At the r2SCAN meta-GGA level, rhombohedral Zr<sub>2</sub>RhZn<sub>3</sub> [R-3m, no. 166] shows a magnetization of 0.17 T and a spin polarisation at the Fermi level of 9 %. At the DFT (PBEsol) level, CdAs2 [Pna21] shows an atomic volume of 27.0 Å³ per atom.